We ran DFT (r2SCAN) on Ba2RhPtIn4 [Amm2] and found that its ε′(633 nm) is -2.4 and its optical dielectric constant (imaginary part, 633 nm) is 14.